{"compound": "Sc5In2Bi2", "space_group": "Cmce", "method": "r²SCAN, for its lowest face", "surface energy [J m⁻²]": 0.67, "work function Φ [eV]": 4.22}